r2SCAN run on calcium hafnium sulfide CaHf2S4 [C2/m] finished: energy of formation = -1.9 eV/atom